At the BSE on r2SCAN level, (HF)(NF$_{3}$) (P2$_{1}$, #4) shows a N K-edge linear dichroism of 13.235 Mb and an energy of the first N K-edge peak below the conduction band minimum (BSE) of 9.2 eV.
According to BSE on r2SCAN, (NO$_{2}$)H$_{3}$F$_{4}$ (P1, #1) has a N K-edge linear dichroism of 23.286 Mb and an energy of the first N K-edge peak below the conduction band minimum (BSE) of 9.6 eV.